{"compound": "antiperovskite Ca₃NSb", "method": "DFT-PBEsol", "cell volume V (Z = 1) [Å³]": 110.7}
{"compound": "RbKZn2AsP", "space_group": "P3m1", "method": "r2SCAN+rVV10", "cell volume V [Å³]": 154.3, "number of formula units Z": 1}
{"compound": "SnCu₂Sc₂", "space_group": "P4/mbm", "method": "PET-MAD-S 1.6 (machine-learned potential)", "cell volume V (10 atoms) [Å³]": 179.2, "volume per atom [Å³]": 17.92}
{"compound": "Ba₃TeO₆", "space_group": "Fm3̄m", "method": "DFT-r2SCAN", "cell volume V [Å³]": 690.0, "number of atoms in the cell": 40, "volume per atom [Å³]": 17.25}
{"compound": "IrPdPbO₆", "space_group": "P3̄1c", "method": "DFT-r2SCAN", "cell volume V [Å³]": 242.6, "number of formula units Z": 2}
{"compound": "Cs3H2F", "space_group": "P-3m1", "method": "vdW-DF-cx", "cell volume V [Å³]": 176.3, "number of formula units Z": 1, "volume per atom [Å³]": 29.38}
{"compound": "NbZrLaO₆", "space_group": "P3̄1c", "method": "DFT-PBEsol", "cell volume V (Z = 2) [Å³]": 254.8}
{"compound": "Hf₃NdF₁₅", "space_group": "R3m", "method": "DFT-r2SCAN", "cell volume V (hexagonal axes, 57 atoms) [Å³]": 794.0}